Simulation summary

CuAu-I Ga0.5Al0.5As, temperature: 300, grain: 20 by r2SCAN => maximum directional lattice thermal conductivity at 300 K from the Boltzmann transport equation with r2SCAN 45.13 W/mK, r2SCAN-BTE orientationally averaged lattice thermal conductivity at 300 K in the isotopically pure limit 43.82 W/mK, four-phonon (4ph) share of scattering among the phonons responsible for heat transport at 300 K from the Peierls–Boltzmann equation in r2SCAN 10.1 %, MFP below which phonons contribute 50% of κ_lat at 300 K (r²SCAN, BTE) 241.5 nm, κph,a (300 K, r2SCAN BTE) 45.13 W/mK, BTE-calculated b-direction phonon thermal conductivity κph at 300 K in r2SCAN 45.13 W/mK; vs experiment: Ga0.5Al0.5As (alloy, F-43m): thermal conductivity = 11 W/(m K) (alloy)
Zn4P6ON12 (I-43m), antisite N on the Zn sublattice by r2SCAN with HSE06 band edges => transition level ε(2+/1+) measured from the VBM 0.78 eV, transition level ε(2+/1+) measured down from the CBM 3.85 eV, transition level ε(1+/0) measured from the VBM 1.24 eV, transition level ε(1+/0) measured down from the CBM 3.40 eV, transition level ε(0/1-) measured from the VBM 2.02 eV, transition level ε(0/1-) measured down from the CBM 2.62 eV
MgTi2Rh intermetallic (P4mm), at 6 GPa by r2SCAN => DOS within ~0.2 eV of EF 0.419 states/eV per atom, Fermi velocity averaged over the Fermi surface 3.796 10⁵ m/s
cubic ZnS, temperature: 300, grain: 1 by r2SCAN => lattice thermal conductivity along the c axis at 300 K (BTE, r2SCAN) 36.06 W/mK; vs experiment: thermal conductivity = 26.4 W/(m K) (zincblende, 273 K, mineral)
Ti2B2C (P63/mmc) by phonons alone in r2SCAN, at 300 K => mean free path of conduction electrons at 300 K with the r2SCAN meta-GGA 33.0 nm
(111) L12 TaCo3 surface, top layer TaCo3, then TaCo3 by r2SCAN => work function Φ 5.0 eV
Pm-3m FeCo(110) on Pmmn CuTe(001) by r2SCAN+rVV10 => separation work 1.34 J m-2, closest atomic contact across the interface 2.58 Å, work function of the film minus that of the substrate 0.356 eV
Mo2SSe2Te (P3m1), on the lattice of Sn2SSe2Te by rVV10 => lowest Γ-point phonon frequency excluding acoustic modes (imaginary reported as negative) 15.22 cm^-1
strontium cerium chromium oxide Sr2CeCrO6 (P21/c) by r2SCAN+U => absolute value of the nuclear quadrupole coupling constant of chromium 29.8 MHz, highest Cr NQR frequency 14.9 MHz
Bi3InTe4 (I4/mmm) by r2SCAN+rVV10 => unscreened free-carrier plasma energy ħω_p 6.32 eV, lowest unscreened intraband plasma energy over electric-field directions 5.48 eV, lowest-energy plasmon 14.80 eV, plasmonic figure of merit −ε′/ε″ at 633 nm 0.65, solar absorptance αs (opaque) 22 %, daylight transmittance of a 10 nm film 20 %
Ta10MoWCo8 intermetallic (I4/mmm) by PBEsol => DOS within ~0.4 eV of EF 1.124 states/eV per atom, energy relative to the composition-weighted average of Ta5MoCo4 and Ta5WCo4 in their P4/mmm forms 0.291 meV per atom
beta-Si3N4, +1% uniaxial strain along [0001] by mBJ => calculated direct gap Eg,dir 5.769 eV; vs experiment: unstrained Si3N4 (c (cubic), Fd-3m): band gap = 4.8 eV
SrCaZnSbAs (Cmc21) by r2SCAN+rVV10 and r2SCAN => strongest IR peak position 179 cm^-1, integrated intensity of the strongest infrared absorption band 320 km/mol, combined IR intensity of all vibrational modes 1260 km/mol, highest infrared-active longitudinal optical mode frequency 255 cm^-1
LuRu2GeSi (I4mm) by PBEsol+DMFT => max. long-lived d moment (PM state) 0.086 μB, maximum equal-time d-shell moment 1.430 μB, quasiparticle mass renormalization 1.090
chromium zirconium tin oxide CrZrSnO6 (P42nm) by r2SCAN+U => convex hull distance ΔE_hull 109 meV per atom, ρ 5.76 g/cm³, heat of formation with spin-orbit effects included -2.517 eV/atom
AgGeTaO5 (C2/c) by r2SCAN => elastic constant C44 18.0 GPa, elastic constant C55 90.4 GPa, elastic constant C66 30.5 GPa, elastic constant C15 27.4 GPa, elastic constant C25 23.0 GPa, elastic constant C35 -28.3 GPa